Sr2Ag2PAs (P-6m2) by DFT-r2SCAN → mean electron mass 0.04 electron masses
Ba3TiZr2O9 (P-3m1) by DFT-PBEsol → mean electron mass 0.60 electron masses
anti-B-sesquioxide-type magnesium nitride by DFT-r2SCAN → mean electron mass 0.21 electron masses
scheelite-type strontium molybdate, under 4 GPa by DFT-HSE06 → mean electron mass 2.30 electron masses
Ba6ZnMn2Cl6F12 (P-3) by r2SCAN+U → mean electron mass 1.00 electron masses
SrCaTeSe (R3m) by r2SCAN+rVV10 → mean electron mass 0.38 electron masses
MgCdZn4Se2Te4 (C222) by optB86b-vdW → mean electron mass 0.09 electron masses
Sn3HfO8 (C222) by DFT-HSE06 → mean electron mass 0.34 electron masses
CH7Ga3O (P-1) by MGGAC (remark: doubtful) → mean electron mass 1.35 electron masses
KPH2Cl8 (P-1) by r2SCAN+rVV10 → mean electron mass 3.10 electron masses
Na2AlBr5 (Cmcm) by r2SCAN+rVV10 → mean electron mass 0.51 electron masses
KMg2FeAlSi3O12 (P1) by r2SCAN+U → mean electron mass 26.00 electron masses